First-principles data

Calculations on Re2NiOs intermetallic (#63) with r2SCAN meta-GGA yield a unit cell volume (16 atoms) of 214.4 Å³.
With SevenNet-0 (machine-learned potential), we obtain for BaRh2O6 (barium rhodium oxide) (#162) a unit cell volume of 138.8 Å³ and a number of formula units Z of 1.